First-principles data

When the 99Ru Mössbauer spectrum of Sc6RuRh5 [Cmmm] is calculated with r2SCAN, the Ru Mössbauer isomer shift with respect to ruthenium metal is -0.15 mm/s, the quadrupolar coupling constant at the Ru nucleus is -0.07 mm/s, the Vzz(Ru) is -0.87 ×10²¹ V/m² and the asymmetry parameter η of the Ru EFG tensor is 0.56.

We ran r2SCAN on the 99Ru Mössbauer parameters of CoRuZnSn [F-43m] and found that its Ru Mössbauer isomer shift with respect to ruthenium metal is -0.59 mm/s, its quadrupolar coupling constant at the Ru nucleus is 0.00 mm/s, its Vzz(Ru) is -0.029 ×10²¹ V/m² and its asymmetry parameter η of the Ru EFG tensor is 0.00.

We ran r2SCAN on the 99Ru Mössbauer parameters of quadruple perovskite NaCu3Ru4O12 and found that its Ru Mössbauer isomer shift with respect to ruthenium metal is -0.27 mm/s, its quadrupolar coupling constant at the Ru nucleus is -0.05 mm/s, its Vzz(Ru) is -0.64 ×10²¹ V/m² and its asymmetry parameter η of the Ru EFG tensor is 0.00.

We ran r2SCAN on the 99Ru Mössbauer parameters of Sc2Ru2Al [Immm] and found that its Ru Mössbauer isomer shift with respect to ruthenium metal is 0.13 mm/s, its quadrupolar coupling constant at the Ru nucleus is -0.88 mm/s, its Vzz(Ru) is -11.3 ×10²¹ V/m² and its asymmetry parameter η of the Ru EFG tensor is 0.40.

When the 99Ru Mössbauer parameters of V6RuRh5 [P2/m] is calculated with r2SCAN, the Ru Mössbauer isomer shift with respect to ruthenium metal is 0.19 mm/s, the quadrupolar coupling constant at the Ru nucleus is -0.21 mm/s, the Vzz(Ru) is -2.66 ×10²¹ V/m² and the asymmetry parameter η of the Ru EFG tensor is 0.88.